Simulation summary

Ac2SbH3 [C2/m] by r²SCAN shifted to the HSE06 gap => refractive index along the b axis at 589 nm 3.65, principal refractive index at 589 nm (8° from a) 3.82, refractive index (589 nm, nearly ⊥ ab plane) 3.87
NaTlFe2Cl8 [C2/m] by r²SCAN+U+rVV10 shifted to the HSE06 gap => refractive index at 589 nm for light polarized almost perpendicular to the bc plane 1.85, refractive index along the b axis at 589 nm 1.88, principal index of refraction at λ = 589 nm with vibration direction 9° from c 1.93
BaCo2S3 [Cmcm] by r²SCAN shifted to the HSE06 gap => refractive index along the a axis at 589 nm 2.95, refractive index along the b axis at 589 nm 2.58, refractive index along the c axis at 589 nm 3.16
Ra2LuMoO6 [Immm] by r²SCAN+U shifted to the HSE06 gap => refractive index along the a axis at 589 nm 2.43, refractive index along the b axis at 589 nm 2.37, refractive index along the c axis at 589 nm 2.43
C12H33F12N6NaO12Si2 [P-1] by r²SCAN+rVV10 shifted to the HSE06 gap => principal refractive index at 589 nm (42° from a) 1.49, principal index of refraction at λ = 589 nm with vibration direction 36° from c 1.55, real part of the refractive index at 589 nm with the electric field 37° off the b axis 1.56
SrZnCr(PO4)2 [P-1] by r²SCAN+U shifted to the HSE06 gap => real part of the refractive index at 589 nm with the electric field 29° off the b axis 1.73, principal index of refraction at λ = 589 nm with vibration direction 28° from c 1.74, principal refractive index at 589 nm (40° from a) 1.76
Ba4SrMo3O12 [Immm] by r²SCAN+U shifted to the HSE06 gap => refractive index along the a axis at 589 nm 2.16, refractive index along the b axis at 589 nm 2.28, refractive index along the c axis at 589 nm 2.70
AgPS2 [R-3] by r²SCAN shifted to the HSE06 gap => no(589 nm) 2.96, refractive index along the c axis at 589 nm 2.53
weberite Na2CuInF7 by r²SCAN shifted to the HSE06 gap => refractive index along the a axis at 589 nm 1.43, refractive index along the b axis at 589 nm 1.45, refractive index along the c axis at 589 nm 1.42
Cs2ScBr5 [I4mm] by r²SCAN+rVV10 shifted to the HSE06 gap => no(589 nm) 1.77, refractive index along the c axis at 589 nm 1.76
Rb3SmTb2S6 [C2/m] by r²SCAN+rVV10 shifted to the HSE06 gap => refractive index at 589 nm normal to the ab plane 2.18, refractive index along the a axis at 589 nm 2.30, refractive index along the b axis at 589 nm 2.30
ReBr3 [R-3m] by r²SCAN+rVV10 shifted to the HSE06 gap => no(589 nm) 2.21, refractive index along the c axis at 589 nm 2.91
FeGeO3 [C2/c] by r²SCAN+U shifted to the HSE06 gap => principal index of refraction at λ = 589 nm with vibration direction 17° from c 1.87, refractive index along the b axis at 589 nm 1.89, principal refractive index at 589 nm (39° from a) 1.94
Na3HF2 [Immm] by r²SCAN shifted to the HSE06 gap => refractive index along the a axis at 589 nm 1.45, refractive index along the b axis at 589 nm 1.43, refractive index along the c axis at 589 nm 1.43
Y2HgO4 [C2/m] by r²SCAN shifted to the HSE06 gap => refractive index along the b axis at 589 nm 2.04, principal refractive index at 589 nm (55° from a) 2.07, principal index of refraction at λ = 589 nm with vibration direction 23° from c 2.20
NaAgCeCl6 [P-31c] by r²SCAN+rVV10 shifted to the HSE06 gap => no(589 nm) 2.52, refractive index along the c axis at 589 nm 2.04
KCaVCl6 [P-31c] by r²SCAN+U+rVV10 shifted to the HSE06 gap => no(589 nm) 1.72, refractive index along the c axis at 589 nm 1.70
Cm2GeCl2 [P-3m1] by r²SCAN+rVV10 shifted to the HSE06 gap => no(589 nm) 2.11, refractive index along the c axis at 589 nm 3.48
LiCoTiSe3 [P2_1/m] by r²SCAN shifted to the HSE06 gap => principal refractive index at 589 nm (31° from a) 2.89, principal index of refraction at λ = 589 nm with vibration direction 52° from c 3.71, refractive index along the b axis at 589 nm 3.52
HgZn3Te4 [Pmn2_1] by r²SCAN+rVV10 shifted to the HSE06 gap => refractive index along the a axis at 589 nm 3.22, refractive index along the b axis at 589 nm 3.18, refractive index along the c axis at 589 nm 3.27
YSc3S6 [P21/m] by r²SCAN shifted to the HSE06 gap => principal refractive index at 589 nm (5° from a) 2.95, refractive index along the b axis at 589 nm 3.02, refractive index (589 nm, nearly ⊥ ab plane) 3.03
Sr3PbTe4 [Pmmm] by r²SCAN shifted to the HSE06 gap+SOC => refractive index along the a axis at 589 nm 3.37, refractive index along the b axis at 589 nm 4.16, refractive index along the c axis at 589 nm 3.17
Na2TiSi4O11 [I4/m] by r²SCAN shifted to the HSE06 gap => no(589 nm) 1.64, refractive index along the c axis at 589 nm 1.81; vs measured: refractive index = 1.612 (narsarsukite, at 589 nm, tetragonal)
Al2GeTe [I-42d] by r²SCAN+rVV10 shifted to the HSE06 gap => no(589 nm) 3.62, refractive index along the c axis at 589 nm 3.60
Ca3Ga2As4 [Pnnm] by r²SCAN shifted to the HSE06 gap => refractive index along the a axis at 589 nm 3.40, refractive index along the b axis at 589 nm 3.72, refractive index along the c axis at 589 nm 3.69
Ba2YUS6 [P2_1/c] by r²SCAN+rVV10 shifted to the HSE06 gap => refractive index at 589 nm for light polarized almost perpendicular to the bc plane 2.50, principal index of refraction at λ = 589 nm with vibration direction 3° from c 2.51, refractive index along the b axis at 589 nm 2.51
NaTlZnCl4 [P2_1/m] by r²SCAN shifted to the HSE06 gap+SOC => refractive index along the b axis at 589 nm 1.83, principal refractive index at 589 nm (8° from a) 1.85, refractive index (589 nm, nearly ⊥ ab plane) 1.91
CsTbSe4 [P4/nbm] by r²SCAN+rVV10 shifted to the HSE06 gap => no(589 nm) 3.05, refractive index along the c axis at 589 nm 2.37
Gd3FeO6 [Cmc2_1] by r²SCAN+U shifted to the HSE06 gap => refractive index along the a axis at 589 nm 2.05, refractive index along the b axis at 589 nm 2.05, refractive index along the c axis at 589 nm 2.09
kröhnkite-type Na2Fe(SO4)2·2H2O by r²SCAN+U shifted to the HSE06 gap => principal index of refraction at λ = 589 nm with vibration direction 23° from c 1.59, refractive index along the b axis at 589 nm 1.60, principal refractive index at 589 nm (39° from a) 1.62
CsRb2UF6 [R3] by r²SCAN+U shifted to the HSE06 gap => no(589 nm) 1.50, refractive index along the c axis at 589 nm 1.49
SrSn2F6 [C2/c] by r²SCAN shifted to the HSE06 gap => principal refractive index at 589 nm (32° from a) 1.75, refractive index along the b axis at 589 nm 1.78, principal index of refraction at λ = 589 nm with vibration direction 16° from c 1.82